Within optB88-vdW, Ag4Pd3Mn in Immm (spin polarization neglected) (remark: doubtful: it includes the strain energy of another functional's geometry) is found to have an energy referenced to the solution from a ferromagnetic initial guess of 2111 meV per Mn atom.